DFT results

* Rb2BaCrI6 (rubidium barium chromium iodide) [No. 2]: r2SCAN+rVV10 unit cell volume (20 atoms) 830.8 Å³
* Ti-Ru-Pd compound Ti6RuPd [No. 200]: DFT-PBEsol unit cell volume 123.1 Å³, number of formula units Z 1, volume per atom 15.38 Å³
* Ag-Al compound AgAl3 [No. 47]: BEEF-vdW unit cell volume (Z = 1) 67.84 Å³
* Ga2AlPAs2 [No. 44]: PET-OMAD-S (machine-learned potential) unit cell volume (12 atoms) 262.6 Å³
* chalcopyrite lithium gallium selenide: rev-vdW-DF2 unit cell volume (16 atoms) 376.2 Å³
* α-Sn [Fd-3m]: r2SCAN+rVV10 unit cell volume 278.8 Å³, number of atoms in the cell 8
* O3-NaRhO2 [R-3m]: PET-OMAD-S (machine-learned potential) unit cell volume (hexagonal axes) 128.9 Å³, number of formula units Z 3
* In3AsS3 [No. 8]: AM05 unit cell volume (14 atoms) 400.0 Å³
* WMo6C7 (tungsten molybdenum carbide) [No. 187]: DFT-PBEsol unit cell volume (Z = 1) 142.7 Å³
* Au2MoO4 (gold molybdenum oxide) [No. 13]: DFT (r2SCAN) unit cell volume 197.8 Å³, number of formula units Z 2
* CuSb2Xe4F20 [I-4]: r2SCAN+U+rVV10 unit cell volume (Z = 2) 948.8 Å³
* Hf3Pd3CuAu2In3 [No. 44]: PET-OMAD-S (machine-learned potential) unit cell volume (Z = 2) 419.8 Å³
* In2B (indium boride) [No. 63]: DFT (r2SCAN) unit cell volume (Z = 4) 244.0 Å³, volume per atom 20.33 Å³
* RbKSeS [No. 156]: SCAN unit cell volume 137.9 Å³, number of atoms in the cell 4
* BaMg3Se4 (barium magnesium selenide) [No. 164]: DFT (r2SCAN) unit cell volume 381.6 Å³, number of atoms in the cell 16, volume per atom 23.85 Å³
* W-Ta compound W3Ta [No. 123]: EAM (force field) unit cell volume 65.09 Å³, number of atoms in the cell 4
* Hf4Ni4Sn3Ge (hafnium nickel tin germanide) [No. 215]: PET-OMAD-S (machine-learned potential) unit cell volume 214.1 Å³, number of formula units Z 1
* Y2Ta2Rh3 [R-3m]: DFT-PBEsol unit cell volume (hexagonal axes) 424.3 Å³, number of formula units Z 3
* Y2ScInN4 (yttrium scandium indium nitride) [No. 47]: hybrid DFT (HSE06) unit cell volume 106.4 Å³, number of atoms in the cell 8, volume per atom 13.30 Å³
* SiGe7N16 [No. 148]: DFT (r2SCAN) unit cell volume (hexagonal axes, 72 atoms) 603.9 Å³
* InGa2N3 [Imm2]: DFT-PBE unit cell volume 157.2 Å³, number of atoms in the cell 12, volume per atom 13.10 Å³
* cubic Laves phase Be2Cu: DFT-PBE unit cell volume 215.2 Å³, number of atoms in the cell 24
* Sc-Ta-Pt-Ga compound ScTaPt4Ga2 [No. 187]: DFT (r2SCAN) unit cell volume 133.1 Å³, number of formula units Z 1
* Ba2HfTiRh2P4 [C222]: hybrid DFT (HSE06) unit cell volume 424.9 Å³, number of formula units Z 2, volume per atom 21.24 Å³
* WOs3B (tungsten osmium boride) [No. 194]: DFT (r2SCAN) unit cell volume (10 atoms) 130.1 Å³
* Ti-W-Ir compound Ti5WIr4 [No. 123]: DFT-PBEsol unit cell volume 148.0 Å³, number of formula units Z 1
* HfCrAs (hafnium chromium arsenide) [No. 189]: MACE-MPA-0 (machine-learned potential) (remark: doubtful: it relaxed to a cell whose proportions differ from the given one's by over 8%) unit cell volume 141.8 Å³, number of atoms in the cell 9
* Cs3RbAu2As2 (cesium rubidium gold arsenide) [No. 6]: DFT (r2SCAN) unit cell volume (8 atoms) 289.2 Å³
* KIrTe2 (potassium iridium telluride) [No. 166]: r2SCAN+rVV10 unit cell volume (hexagonal axes, 12 atoms) 332.2 Å³, volume per atom 27.68 Å³
* Sb3O4Cl [No. 13]: r2SCAN+rVV10 unit cell volume (16 atoms) 284.8 Å³
* face-centered cubic molybdenum: DFT-PBEsol unit cell volume 62.09 Å³, number of atoms in the cell 4
* Cl4O7 [No. 1]: r2SCAN+D4 unit cell volume 197.1 Å³, number of formula units Z 1